First-principles data

At the SevenNet-l3i5 (machine-learned potential) level, HfBi2 (space group P4/nmm) shows a lowest zone-center optical phonon frequency (negative if imaginary) of 35.00 1/cm. At the HSEsol level, intermetallic Ta4Ir (space group I4/m) shows a lowest zone-center optical phonon frequency (negative if imaginary) of 105.0 1/cm. At the SevenNet-l3i5 (machine-learned potential) level, Pb3Ge4S3Se4 (space group R3m) shows a lowest zone-center optical phonon frequency (negative if imaginary) of -70.48 1/cm. According to PET-OMat-S (machine-learned potential), the barium rhodium cobalt phosphide BaRhCoP2 (space group I-4m2) (using the BaRhCoAs2 cell parameters) has a lowest zone-center optical phonon frequency (negative if imaginary) of 56.97 1/cm. At the CHGNet 0.3.0 (machine-learned potential) level, the lithium ruthenium fluoride LiRuF6 (space group P312) shows a lowest zone-center optical phonon frequency (negative if imaginary) of 71.12 1/cm. According to HSE06+D3, Bi2STeF2 (space group P3m1) has a lowest zone-center optical phonon frequency (negative if imaginary) of 20.94 1/cm. According to r2SCAN, SiSn (space group P63mc) has a lowest zone-center optical phonon frequency (negative if imaginary) of 37.54 1/cm. According to PBEsol, Zr2Te (space group P-3m1) has a lowest zone-center optical phonon frequency (negative if imaginary) of 136.2 1/cm. According to LDA, intermetallic MgAuIn (space group F-43m) has a lowest zone-center optical phonon frequency (negative if imaginary) of 134.3 1/cm. According to r2SCAN, the calcium magnesium selenide CaMg5Se6 (space group C2/m) (biaxially strained by -1% in the (100) plane) has a lowest zone-center optical phonon frequency (negative if imaginary) of 98.73 1/cm, a one-third of the trace of the high-frequency dielectric tensor of 5.699 and an isotropically averaged refractive index n(λ → ∞) of 2.387. According to PET-OMat-S (machine-learned potential), the lead magnesium tin sulfide Pb2MgSn2S5 (space group R-3m) has a lowest zone-center optical phonon frequency (negative if imaginary) of 32.44 1/cm. At the GFN1-xTB (tight binding) level, In5P4Sb (space group I-4) shows a lowest zone-center optical phonon frequency (negative if imaginary) of 41.65 1/cm. According to r2SCAN, NaLiSrSiO4 (space group I-4) ((001) in-plane biaxial strain of -3%, no out-of-plane cell relaxation) has a lowest zone-center optical phonon frequency (negative if imaginary) of 175.4 1/cm, a one-third of the trace of the high-frequency dielectric tensor of 2.839, an isotropically averaged refractive index n(λ → ∞) of 1.685 and a birefringence Δn (n_e − n_o) of 0.022. According to MACE-MPA-0 (machine-learned potential), Nb3Rh (space group Pm-3n) (-2% biaxial strain in the (111) plane) has a lowest zone-center optical phonon frequency (negative if imaginary) of 104.3 1/cm. At the PBEsol level, intermetallic WNi3 (space group Pm-3n) shows a lowest zone-center optical phonon frequency (negative if imaginary) of 97.46 1/cm. At the PBEsol level, Cs2P2SO5 (space group Imm2) (biaxially strained by +1% in the (001) plane) shows a lowest zone-center optical phonon frequency (negative if imaginary) of -53.78 1/cm, a one-third of the trace of the high-frequency dielectric tensor of 2.425 and an isotropically averaged refractive index n(λ → ∞) of 1.557.